DFT results

1. NiCu4Al5 (space group C2/m), (31-3) surface, no spin: DFT (r2SCAN) work function 4.66 eV
2. Pd5Au6Zn (space group Cmmm): DFT (r2SCAN) computed bandgap energy 0.00 eV
3. largely disordered AlSr/amorphous Al₂O₃ interface, with 7 interfacial O atoms per nm²: DFT (r2SCAN) (remark: a learned potential made the glass) workfunction of the detached gate metal 3.131 eV
4. IrNiCu₂ (space group C2/m), -2% (100) biaxial strain: r2SCAN+rVV10 DOS within ~0.2 eV of E_F 0.805 states/eV per atom, average v_F 3.354 10⁵ m/s
5. 4H-SnS₂, conduction-band electrons: r2SCAN + spin-orbit coupling maximum S²σ/τ at 600 K for abs(S) ≥ 100 μV/K 28 ×10¹⁰ W/(m K² s)
6. TlRa₂Ca₃Cu₄O₁₁ (space group Pmm2): DFT (r2SCAN) first-neighbor distance r(Cu–O) 1.91 Å, first-neighbor distance r(Tl–O) 2.10 Å, first-neighbor distance r(Ca–O) 2.38 Å, first-neighbor distance r(Ra–O) 2.76 Å
7. half-Heusler MgNiBi, (100) surface plane, outermost layer a half-occupied layer of Ni, subsurface MgBi: DFT (r2SCAN) work function 4.06 eV
8. AlSbSe4 (space group C2/m), at 600 K: r2SCAN+rVV10 frequency at 50% cumulative lattice thermal conductivity 48 1/cm, frequency at 90% cumulative lattice thermal conductivity 100 1/cm
9. a-Ti₀.₃₉Y₀.₃₅Zr₀.₂₆O₁.₈₂: r2SCAN+rVV10 (remark: a learned potential made the glass) specific heat capacity in the harmonic approximation at 500 K 0.613 J/g·K, specific heat capacity in the harmonic approximation at 600 K 0.634 J/g·K
10. RbNaZn2P2 (space group P-3m1): DFT (PBEsol) formation energy per atom -0.41 eV/atom
11. Ni₂CuGa₃ (space group P3̄m1): mBEEF volume 12.3 Å^3/atom
12. V₂Se (space group C2/m): DFT (r2SCAN) V 3d contribution to N(E_F) in states per eV per V atom 0.67, Se 4p contribution to N(E_F) in states per eV per Se atom 0.10
13. claudetite (As2O3) (space group P21/c): a fit to the RPA's screening (on r2SCAN's bands) range-separation parameter of the model dielectric function 1.30 Å⁻¹
14. perovskite LaLuO₃, Cl atom occupying an O lattice site (Cl_O), 4c site at fractional coordinates (0.45, 0.25, 0.62), growth optimized for forming this defect: r2SCAN with HSE06 band edges formation energy (E_F = E_g/2) 1.12 eV
15. YPd₁₅Bi₄ (space group P4/mmm): DFT (r2SCAN) ε_1 at 633 nm -5.2, absorptive part ε_2 of the complex permittivity for 633 nm light 34
16. YCu2Al (space group P63/mmc): DFT (r2SCAN) V_zz(Y) -2.05 ×10²¹ V/m², η of the EFG at Y 0.00, V_zz(Cu) 2.28 ×10²¹ V/m², η of the EFG at Cu 0.00, abs(C_Q) for Cu 12.1 MHz, frequency of the uppermost Cu NQR line 6.06 MHz
17. HfScTa₂Ga₂ (space group Imma): DFT (PBEsol) volume 18.5 Å^3/atom
18. Sc2ZrN (space group Immm): DFT (r2SCAN) optical reflectivity R at 450 nm 45 %, optical reflectivity R at 550 nm 50 %, optical reflectivity R at 633 nm 50 %, optical reflectivity R at 650 nm 50 %
19. TiFeRuGa (space group I4̄m2): DFT (r2SCAN) C11 327 GPa, C12 94.6 GPa, C13 129 GPa, C33 246 GPa, C44 101 GPa, C66 92.7 GPa
20. monoclinic HfF₄: DFT (r2SCAN) maximum phonon wavenumber 688 1/cm, highest LO phonon frequency at Γ 688 1/cm, centroid of the phonon DOS 298 1/cm, first-moment Debye temperature 571 K, max. phononic bandgap width 72 1/cm, phonon zero-point energy E_ZP 55.3 meV per atom
21. Sc₈PTe₄S₃ (space group R3̄m): DFT (r2SCAN) bulk modulus B 84 GPa
22. K₂U₂VSe₆ (space group C2/m): r2SCAN+rVV10 formation energy per atom -1.47 eV/atom
23. Ag₂MgSiTe₄ (space group I4̄2m): DFT (r2SCAN) crystal density 5.17 g/cm3, formation energy with respect to competing phases 17 meV per atom, E_coh 2.98 eV/atom
24. Sc₃IrCu (space group Cmcm): DFT (r2SCAN) optical reflectivity R at 450 nm 34 %, optical reflectivity R at 550 nm 43 %, optical reflectivity R at 633 nm 50 %, optical reflectivity R at 650 nm 51 %